{"formula": "CdSn2O2BrCl", "sg": "Cm", "xc": "r2SCAN+rVV10", "average Bader charge of Cd [e]": 1.20, "average Bader charge of Sn [e]": 1.37, "average Bader charge of O [e]": -1.31, "average Bader charge of Br [e]": -0.62, "average Bader charge of Cl [e]": -0.69}
{"formula": "MnCrSbF6", "sg": "C2/c", "xc": "r2SCAN+U", "mean Bader basin volume V_Bader of Mn [Å^3]": 10.3, "mean Bader basin volume V_Bader of Cr [Å^3]": 11.3, "mean Bader basin volume V_Bader of Sb [Å^3]": 26.9, "mean Bader basin volume V_Bader of F [Å^3]": 16.2}